DFT results

We ran DFT-r2SCAN on rhombohedral Co₃In₂S₂ in R-3m and found that its cell volume (hexagonal axes, Z = 3) is 333.5 Å³.

When GeSi3 in P3m1 is calculated with TPSS, the cell volume is 82.56 Å³ and the number of formula units Z is 1.

When cubic LiCuZr₄S₈ in F-43m is calculated with DFT-PBEsol, the cell volume (56 atoms) is 1115 Å³.

When orthorhombic Zr₃Nb₂MnGe₃ in Pmmn is calculated with DFT-r2SCAN, the cell volume is 327.8 Å³, the number of formula units Z is 2 and the volume per atom is 18.21 Å³.

We ran r2SCAN+rVV10 on tetragonal C₁₄H₄N₂O₈Zn₂ in P4₂/mnm and found that its cell volume is 989.4 Å³ and its number of atoms in the cell is 60.

We ran PET-OMAD-S (machine-learned potential) on orthorhombic PdAuSn₈ in C222 and found that its cell volume is 482.5 Å³ and its number of atoms in the cell is 20.

When hexagonal ZnTe in P6₄22 is calculated with WC, the cell volume (6 atoms) is 149.2 Å³.

When Sm5Ga3 in P4/ncc is calculated with DFT-r2SCAN, the cell volume is 868.8 Å³ and the number of atoms in the cell is 32.

When rhombohedral AgHF₂ in R-3m is calculated with RPBE, the cell volume (hexagonal axes) is 194.3 Å³, the number of atoms in the cell is 12 and the volume per atom is 16.19 Å³.

When tetragonal MgLaSn in I4/mmm is calculated with DFT-HSE06, the cell volume (Z = 4) is 345.6 Å³.

We ran rev-vdW-DF2 on MoTe2 in Pa-3 and found that its cell volume is 304.1 Å³, its number of formula units Z is 4 and its volume per atom is 25.34 Å³.

When tetragonal TiNbRu₆ in P4/mmm is calculated with r2SCAN+SOC, the cell volume (Z = 1) is 114.1 Å³.